Computed values

compound & space group & case & functional & remark & result \\
\hline
Ag₅MgSr & I-4m2, #119 & ε = +1.5% along [001], all other strain components zero & GGA-PBEsol & - & minimum optical phonon frequency ω_min at the Γ point (imaginary modes negative) 64.76 cm-1 \\
VClBr3 & Pmn21 & - & sX-LDA & - & largest local spin magnetic moment μ_spin 1.349 μB \\
BeNaKGeCl₆ & R3, #146 & +2% biaxial strain parallel to (0001), zero out-of-plane strain & HSE06 hybrid DFT & - & calculated band gap 5.30 eV \\
Pb₂TlLiCl₆ & R3, #146 & - & r²SCAN+rVV10 & - & avg. Bader charge (Li) 0.92 e; avg. Bader charge (Tl) 0.74 e; avg. Bader charge (Pb) 1.34 e; avg. Bader charge (Cl) -0.72 e \\
Sr2AlSn & P21/m & - & r2SCAN meta-GGA & - & CIELAB lightness L* 72; CIELAB a* 2; CIELAB b* 0.00; C* 2 \\
CaSr₂Ge₂N₂ & P2₁/m, #11 & (20-1) facet & r2SCAN meta-GGA & - & γ_surf 0.76 J/m2 \\
IrMn₃ & P6₃/mmc, #194 & - & r2SCAN meta-GGA & - & incompressibility 136 GPa \\
stannite ZnCu₂SiTe₄ & I-42m, #121 & - & r²SCAN+rVV10 & without LO-TO splitting & highest-frequency Γ mode without LO–TO splitting 352 cm-1 \\
amorphous silicon aluminum oxynitride (Si₀.₅₅Al₀.₄₅O₁.₅₂₁N₀.₁₆₉) & - & - & a learned potential & - & ρ 2.567 g/cm3; atom density 76.597 atoms/nm³; average coordination number of the cations 4.130 \\
Fm-3m PbS(100) on I4/mmm Ba3In2O6(001) & - & - & r²SCAN+rVV10 & - & ideal work of separation (W_sep) 1.01 J/m2; shortest film–substrate distance 2.58 Å; interface dipole potential step ΔV 1.71 eV \\
SnAg₂Mg & P4/mmm, #123 & - & r2SCAN meta-GGA & - & Ag-4d N(E_F) per eV per Ag atom 0.043; Sn-5s N(E_F) per eV per Sn atom 0.079; Sn-5p N(E_F) per eV per Sn atom 0.63 \\
Cu₂EuBaS₂F₂ & P4mm, #99 & - & r2SCAN meta-GGA & - & magnitude of e²qQ/h at the Eu site 43.7 MHz; highest Eu NQR frequency 13.1 MHz; electric field gradient V_zz at Cu -1.05 ×10²¹ V/m²; η_Q(Cu) 0.50; magnitude of e²qQ/h at the Cu site 5.59 MHz; highest Cu NQR frequency 2.91 MHz \\
PaBr5 & P21/c & - & r²SCAN+rVV10 shifted to the HSE06 gap & - & index of refraction for b-polarized light (589 nm) 2.09; principal refractive index at 589 nm (axis inclined 61° to c) 2.10; 589 nm refractive index along an indicatrix axis inclined at 17° to a 2.19 \\
Cs2W3Mo3Se6 & P-6 & - & r²SCAN+rVV10 & - & mass density 7.36 g/cm3; formation energy with respect to competing phases 2 meV atom⁻¹; cohesive energy E_c 5.11 eV atom⁻¹ \\
Sn₂InNi₃ & P6/mmm, #191 & - & r2SCAN meta-GGA & - & incompressibility 125 GPa \\
V₃B₄(001) [Immm] on top of SrTiO₃(100) [Pm-3m] & - & - & r²SCAN+rVV10 & this method failed a lab check: work of separation & ideal work of separation (W_sep) 2.61 J/m2 \\
Cu₂SrS₂ & Pnma, #62 & - & r²SCAN shifted to the HSE06 gap & - & calculated offset of the absorption onset above the band gap 0.10 eV; direct-transition absorption onset at α = 10 × 10⁴ cm⁻¹ 2.86 eV; 589 nm absorption coefficient due to k-conserving transitions 1.1 per μm; photovoltaic efficiency limit of a 0.5 μm film from direct optical transitions 19.8 % \\
rutile SnO2 & P42/mnm & N on O's site next to N on O's site & HSE06 hybrid DFT & N_O(+5) can rearrange into a lower defect; N_O(+5) may not be converged; the host may rearrange around N_O(+5) & E_bind (energy released on pairing) for Fermi level at the valence band maximum -1.32 eV \\
Sc₃YC₂Te₂ & P3m1, #156 & - & r2SCAN meta-GGA & - & intensity reflection coefficient at 450 nm 30 %; intensity reflection coefficient at 550 nm 40 %; intensity reflection coefficient at 633 nm 38 %; intensity reflection coefficient at 650 nm 38 % \\
TaIrNa₂O₆ & P2₁/c, #14 & - & r2SCAN meta-GGA & - & average volume per atom 11.3 Å^3/atom \\
orthorhombic LaInO3 & Pnma & La on In's site & r²SCAN with HSE06 band edges & - & 300 K emission peak width (FWHM) for capture of a CBM electron by the +1 charge state 0.63 eV \\
La₂O₂Te(101) [I4/mmm]/LaOF(101) [P4/nmm] interface & - & - & r²SCAN+rVV10 with HSE06 band edges & - & valence band offset (La₂O₂Te relative to LaOF) 2.97 eV; conduction band offset (La₂O₂Te relative to LaOF) -0.811 eV \\
SrNiGa6 & P4/mmm & - & r2SCAN meta-GGA & - & ħω_p 5.52 eV; rms band velocity at the Fermi level 9.37 ×10⁵ m/s; ρ_0λ product 15.8 ×10⁻¹⁶ Ω m²; lowest plasma frequency ω_p 3.88 eV; ω_p,max 6.18 eV; resistivity × MFP along the best axis 12.8 ×10⁻¹⁶ Ω m² \\
Ba4YCuW2O12 & P4/mmm & - & HSE06 + SOC & - & undoped Seebeck coefficient at 900 K -358 uV/K \\